First-principles data

r2SCAN, harmonic predicts that Co3P in P4/nmm has an ω_max (r2SCAN) of 448 cm⁻¹, a lowest phonon frequency at cell-doubling wave vectors from r2SCAN (negative values denote imaginary modes) of 11 cm⁻¹, an edge wavenumber ratio ν_high/ν_low for the first gap in the r2SCAN lattice vibration spectrum (1 in the absence of a gap) of 1.22 and a volumetric heat capacity at 298 K in the harmonic approximation (r2SCAN) of 3.23 MJ/(m³·K).

r2SCAN, harmonic gives TiNi6Zn in P4/mmm an ω_max (r2SCAN) of 298 cm⁻¹, a lowest phonon frequency at cell-doubling wave vectors from r2SCAN (negative values denote imaginary modes) of 81 cm⁻¹, an edge wavenumber ratio ν_high/ν_low for the first gap in the r2SCAN lattice vibration spectrum (1 in the absence of a gap) of 1 and a volumetric heat capacity at 298 K in the harmonic approximation (r2SCAN) of 3.402 MJ/(m³·K).